First-principles data

Formula  Space group  Method  Formation enthalpy [eV per atom]
orthorhombic Mg6Pt2Ga  Immm, orthorhombic  DFT (r2SCAN)  -0.5
rhombohedral Sr2LaIr9  R-3m, rhombohedral  DFT (r2SCAN)  -0.3
monoclinic SiTe2  P2_1/c, monoclinic  r²SCAN+rVV10  -0.1
tetragonal Mo3Be4B4  I4/mmm, tetragonal  DFT (r2SCAN)  -0.3
Ba2NiPt3Sb4  P-4m2  DFT (r2SCAN)  -0.8
monoclinic Ca3Mg3La4  P2/m, monoclinic  DFT (PBEsol)  0.0
orthorhombic YbBr2  Pbca, orthorhombic  r²SCAN+rVV10  -2.2
monoclinic AgCr3O8  C2/m, monoclinic  r²SCAN+U  -1.6